LiCl(001) covered by Cr(110)
functional: r²SCAN+rVV10
remark: this method failed a lab check: a work of adhesion's change between two substrates
work of separation: 0.520 J m-2
Wad (capped at 2γ_metal): 0.516 J m-2
contact angle: 147 deg